First-principles data

Ag3Zn2In in Pmmn by DFT-r2SCAN => 11 component of the elastic stiffness tensor in Voigt notation 146 GPa, 12 component of the elastic stiffness tensor in Voigt notation 69.3 GPa, 13 component of the elastic stiffness tensor in Voigt notation 72.9 GPa, 22 component of the elastic stiffness tensor in Voigt notation 104 GPa, 23 component of the elastic stiffness tensor in Voigt notation 74.8 GPa, 33 component of the elastic stiffness tensor in Voigt notation 113 GPa